DFT results

Task: estimate the rMS-RPBEl result for Na$_2$FeH$_4$ (I4/mmm, no. 139) (remark: doubtful: the cell isn't fully relaxed).
Answer: unit cell volume 139.9 Å³ and number of atoms in the cell 14

Q: What does MACE-MPA-0+D3(BJ) (machine-learned potential) give for Sn$_2$SiGeO$_8$ (Imm2, no. 44)?
A: The unit cell volume is 253.0 Å³ and the number of formula units Z is 2.